Computed values

Task: estimate the PBE result for Heusler Rh2CuSn [Fm-3m].
Answer: cell volume V (16 atoms) 240.4 Å³ and volume per atom 15.02 Å³

Q: What does PBE give for Ti2SO [Imm2]?
A: The unit cell volume is 101.3 Å³, the number of formula units Z is 2 and the volume per atom is 12.67 Å³.